Computed values

orthorhombic PoSe3 (space group Cmcm, #63), (0 1 0) surface plane / r2SCAN+rVV10 / surface energy σ: 0.2 J m-2
ZrW2SSe5 (space group Cm) / HSE06 (remark: doubtful: it includes the strain energy of another functional's geometry) / formation energy: -0.8 eV atom⁻¹
C8H13NO2 (space group P21) / r2SCAN+rVV10 shifted to the HSE06 gap / index of refraction at 589 nm for light polarized 43° from the c-axis: 1.53 / refractive index for 589 nm light polarised parallel to the b-axis: 1.62 / RI at 589 nm (vibration direction 36° from a): 1.67
amorphous C29H23N25Si23 (2.001 g/cc) / r2SCAN+rVV10 (remark: a learned potential made the glass) / vibrational specific heat (harmonic, T = 100 K): 0.238 J/(g K) / vibrational specific heat (harmonic, T = 150 K): 0.415 J/(g K) / vibrational specific heat (harmonic, T = 200 K): 0.581 J/(g K) / vibrational specific heat (harmonic, T = 250 K): 0.731 J/(g K) / vibrational specific heat (harmonic, T = 300 K): 0.862 J/(g K) / vibrational specific heat (harmonic, T = 400 K): 1.07 J/(g K)
tetragonal AlMo2V3 (space group P4/mmm, #123) / r²SCAN / modulus of rigidity: 85.7 GPa / elastic modulus (E): 222 GPa / Poisson ratio (ν): 0.29 / theoretical density: 7.11 g/cm³ / bulk modulus under hydrostatic loading: 176 GPa / Ranganathan–Ostoja-Starzewski anisotropy index: 0.23
half-Heusler RhHfSb (space group F-43m, #216), for T = 300 K / r²SCAN / 3rd-order/2nd-order force ratio in percent for thermal displacements with classical statistics: 13 / percent of heat-carrying phonon scattering due to four-phonon processes: 4 / coherences' conductivity κ_C as a percentage of total lattice thermal conductivity: 0.00
triclinic C12H22N4O10 (space group P-1, #2) / r2SCAN+rVV10 / E_above_hull: 164 meV/atom / cohesion energy: 4.55 eV atom⁻¹ / theoretical density: 1.58 g/cm³
tetragonal AuPdCa2 (space group P4/mmm, #123) / r²SCAN / ε_2^inter(3 eV): 4.8 / ε_2^inter(5 eV): 4.5